Simulation summary

Task: estimate the r2SCAN+rVV10 result for Cu1 Fr5 O2 Se1 in P4/mmm.
Answer: electric field gradient V_zz at Cu -10.8 ×10²¹ V/m², Cu quadrupolar asymmetry parameter η_Q 0.00, magnitude of C_Q(Cu) 57.6 MHz, highest NQR transition frequency for Cu 28.8 MHz, electric field gradient V_zz at O 5.69 ×10²¹ V/m² and O quadrupolar asymmetry parameter η_Q 0.00

Q: What does r2SCAN meta-GGA give for Cu4 Pd3 Ti2 in C2/m?
A: The B_0 is 173 GPa.

Q: What does r2SCAN+rVV10 give for Bi2 Ca1 Mg1 in P4/nmm (remark: metallic, and in good metals electrons carry most of the heat)?
A: The K/G is 1.55, the compressional wave velocity is 3.19 km s⁻¹, the S-wave velocity V_S is 1.88 km s⁻¹, the v_m is 2.08 km s⁻¹, the θ_D is 201 K and the minimum lattice thermal conductivity κ_min is 0.41 W/m-K.

Q: What does r2SCAN meta-GGA give for the (110) surface of Y3Pd5 in Cmcm (ending in half a plane of Pd over Y)?
A: The average surface stress (f_xx + f_yy)/2 (positive in tension) is 0.9 N/m.

Task: estimate the r2SCAN meta-GGA result for Al on Ge's site next to Al on Ge's site in α-quartz GeO2 in P3121 (remark: the host may rearrange around Al_Ge–Al_Ge(+1); a lower state of Al_Ge–Al_Ge(+1) may be missing).
Answer: association energy (positive means attraction) for (Al_Ge–Al_Ge)^{+} from Al_Ge^{0} + Al_Ge^{+} 0.60 eV

Task: estimate the HISS result for a sheet of Ca1 S5 Sn2 in Pmmn (3 layers).
Answer: calculated direct gap E_g,dir 2.782 eV and hole eff. mass (directional harmonic avg.) 0.676 m0

Q: What does r2SCAN meta-GGA give for Ba2 Rh5 Sb4 in Fmmm?
A: The Fermi-level density of states is 0.57 per eV per atom.

Task: estimate the r2SCAN+rVV10 result for La1 Se3 Yb1 in Cmcm.
Answer: electric field gradient V_zz at La -7.01 ×10²¹ V/m², La quadrupolar asymmetry parameter η_Q 0.42, magnitude of C_Q(La) 34.9 MHz and highest NQR transition frequency for La 7.34 MHz